| compound | space group | theory | result |
|---|---|---|---|
| orthorhombic TaSbO₄ | Pnna | r²SCAN | conventional cell volume 328.6 Å³; number of formula units Z 4; volume per atom 13.69 Å³ |
| AgInSe2 | P21 | GGA-PBEsol | cell volume 439.2 Å³; number of formula units Z 4 |
| tetragonal CsPb2Br5 | I4/mcm | r2SCAN+D4 | unit cell volume 1100 Å³; number of formula units Z 4 |
| rhombohedral CsRb₂InCl₆ | R3 | r²SCAN | unit cell volume (hexagonal axes) 1091 Å³; number of atoms in the cell 30 |
| hexagonal Lu₂CSe | P6₃/mmc | r²SCAN | volume of the unit cell 148.6 Å³; number of formula units Z 2 |
| Sr4FeO5 | P21/m | r2SCAN+U | cell volume V (20 atoms) 328.0 Å³; volume per atom 16.40 Å³ |
| orthorhombic BiMn₂OsO₈ | Cmmm | r2SCAN+U | conventional cell volume (24 atoms) 274.8 Å³ |
| trigonal Ga₂AlN₂P | P3m1 | HSE | unit cell volume (12 atoms) 164.4 Å³ |
| monoclinic NiCu₄ | C2/m | PET-OMAD-S (machine-learned potential) | cell volume V 110.7 Å³; number of atoms in the cell 10 |
| tetragonal SnGeSe₄ | P4̄2c | r²SCAN | unit cell volume 354.3 Å³; number of formula units Z 2 |
| orthorhombic CSi₂O₆ | C222 | GGA-PBEsol | unit-cell volume 210.4 Å³; number of formula units Z 2; volume per atom 11.69 Å³ |
| Zn3Ga2GeO8 | Cm | SevenNet-0 (machine-learned potential) | cell volume V 312.3 Å³; number of formula units Z 2 |